[r²SCAN+rVV10 with HSE06 band edges] CsTeSe3 in P21/c, Sb on Se's site, site 4e at 0.45 0.2 0.58: zero-phonon line (ZPL) for electron capture at q = 0 = 1.05 eV, relaxation energy for electron capture in charge state 0 = 0.30 eV, average phonon energy for electron capture in charge state 0 = 13 meV, HR factor S, lower limit (e⁻ capture, charge state 0) = 22.4, classical electron capture barrier ΔEb (initial charge 0) = 0.47 eV, emission peak energy for radiative electron capture in charge state 0 = 0.75 eV
[PBEsol + SOC] Cr3Si-type Zr₃Hg: unscreened plasma energy ħω_pl = 3.6 eV, r.m.s. band velocity at the Fermi level = 0.39 ×10⁶ m/s, ħω_ln = 15 meV, root-mean-square phonon energy ħω_2 weighted by electron–phonon coupling = 17 meV, Eliashberg function moment 2∫ω α²F(ω) dω = 85 meV², λ-weighted median phonon energy = 16 meV
[r2SCAN meta-GGA] BaPd₄Zn₈ in I4/mmm: electronic density of states at the Fermi level N(EF) = 0.39 per eV per atom
[r²SCAN+rVV10] MnAsS₄ in C2/m, 300 K (remark: metallic, and in good metals electrons carry most of the heat; the lattice part leaves out scattering by electrons, so may be too high): intragranular κ_lat along the a axis (grain size 100 nm) = 1.2 W/m-K, intragranular κ_lat along the b axis (grain size 100 nm) = 13 W/m-K, lattice thermal conductivity κL of an individual 100 nm crystallite along the c axis = 13 W/m-K
[DFT (PBEsol)] Sr₂IrH₅ in I4mm: electron effective mass = 0.59 m_0
[r²SCAN+rVV10] ZnSb in P21/c: mean Zn Bader volume = 17.6 Å3, mean Sb Bader volume = 32.7 Å3
[r²SCAN+U] CaNpVO₆ in P2₁/c: closest V–O contact distance = 1.70 Å, closest Np–O contact distance = 1.88 Å, closest Ca–O contact distance = 2.34 Å
[HSE06 hybrid DFT] PdSn2 in Fm-3m, -1.5% uniaxial strain along [001] (remark: without LO-TO splitting): highest-frequency Γ mode without LO–TO splitting = 140 cm⁻¹
[r2SCAN meta-GGA] Zr3NiP2 in Pnma: free-carrier plasma energy without interband screening = 2.72 eV, lowest unscreened intraband plasma energy over electric-field directions = 1.87 eV, first (lowest) plasmon energy = 18.65 eV, solar absorptivity of the opaque material = 48 %, fraction of daylight transmitted by a 10-nm-thick film = 25 %, spectral width of the indefinite-permittivity range = 0.00 eV
[HSE06 hybrid DFT] AgPS in Pnma, (100)-oriented surface, d_slab = 17.7 Å: surface energy σ = 0.2 J/m^2
[r2SCAN meta-GGA] Ta₂NbIr in Fm3̄m: free-carrier plasma energy without interband screening = 3.38 eV, first (lowest) plasmon energy = 15.23 eV, quasi-static Q_LSPR (−ε1/ε2) at 633 nm = 0.19, solar absorptivity of the opaque material = 35 %, fraction of daylight transmitted by a 10-nm-thick film = 12 %, avg. Im ε_inter for λ from 800 to 2500 nm = 53
[DFT-LDA] Ta₄NbW in P4/mmm, (110)-oriented surface, d_slab = 9.2 Å (remark: doubtful: it includes the strain energy of another functional's geometry): surface energy σ = 2.7 J/m^2
[r2SCAN meta-GGA] BaIn₂Al in Cmcm: mean atoms-in-molecules (AIM) charge on Ba = 1.18 e, mean atoms-in-molecules (AIM) charge on In = -0.62 e, mean atoms-in-molecules (AIM) charge on Al = 0.06 e
[r2SCAN meta-GGA] MnPd₉Zn₂ in P4/mmm: ρλ along the worst axis = 15.4 ×10⁻¹⁶ Ω m²
[HSE06 hybrid DFT] Rb₂CdGeTe₄ in I4̄2m: theoretical band gap = 1.3 eV
[r²SCAN+rVV10] Y₂SiTe in R3̄m: ρλ along the worst axis = 90.5 ×10⁻¹⁶ Ω m²
[DFT (PBEsol)] PtPdAl in Pnma, neutral Al vacancy, 24-atom cell, from the pure elements: formation enthalpy = 3.3 eV
[HSE06 hybrid DFT] Zn₂AlNO₂ in Cmc2₁: theoretical minimum vertical band gap = 3.314 eV
[r2SCAN meta-GGA] V₂FeCoIr₂Al₂ in P4̄m2: ΔEf = -0.6 eV per atom
[r2SCAN meta-GGA] TiMnPt2 in P4/mmm, neutral Pt vacancy: M_tot(with vacancy) − M_tot(pristine) = -0.19 Bohr magnetons
[LDA (VWN)] W₂Cu in Fmmm: theoretical band gap = 0.0 eV
[r2SCAN meta-GGA] PbO₂ in Pnma, 600 K: ω at 50% κph accumulation = 57 cm⁻¹, ω at 90% κph accumulation = 324 cm⁻¹
[DFT (PBEsol)] MgCu2-type PrOs₂: energy to promote an f electron to empty band states (Hubbard-I limit) = 2.6 eV
[r2SCAN meta-GGA] MgZrIr₂ in P4/mmm: electronic density of states at the Fermi level N(EF) = 0.17 per eV per atom
[r2SCAN meta-GGA] BaSrPd2In4 in Amm2: G = 23.0 GPa, Young's modulus = 59.2 GPa, transverse contraction ratio = 0.29, mass per unit volume = 7.16 g/cm³, incompressibility K = 41.5 GPa, universal anisotropy index A^U = 1.2
[r²SCAN+rVV10] Sc₆CoNi₃Zn₂ in I4mm, under biaxial strain of -0.8% in the (001) plane: electronic DOS in a window of about ±0.4 eV centered on the Fermi energy = 0.629 states/eV per atom, E_strain = 1.385 meV/atom, ⟨σ∥⟩ (tension positive) = -1.574 GPa
[r2SCAN meta-GGA] SrRhZn in Pnma: imaginary dielectric function ε2 (interband only) at 0.5 eV = 41, imaginary dielectric function ε2 (interband only) at 0.75 eV = 33, imaginary dielectric function ε2 (interband only) at 1 eV = 26, imaginary dielectric function ε2 (interband only) at 1.25 eV = 24, imaginary dielectric function ε2 (interband only) at 1.5 eV = 22, imaginary dielectric function ε2 (interband only) at 2 eV = 17
[r2SCAN meta-GGA] SiCO₄ in P1: ε∞ (isotropic average) = 2.358, static refractive index n(0) averaged over directions = 1.536
[DFT-LDA] Mo₄Cr₅ in I4/mmm, neutral chromium vacancy (V(Cr)) (14-fold site), 27-site supercell: electronic DOS in a window of about ±0.4 eV centered on the Fermi energy = 0.832 states/eV per atom
[vdW-DF2] Hg₄OTe₃ in P3m1: mean atomic volume = 35 Å3/atom
[r²SCAN and r²SCAN+rVV10] BaSrAuSb in F4̄3m (remark: signs depend on the cell's orientation): clamped-ion electro-optic coefficient r41 = 0.93 pm/V
[r2SCAN meta-GGA] Sc₄NiRu₂Zn in R3̄m: reflectance dip wavelength = 520 nm, reflectivity at the dip wavelength = 40 %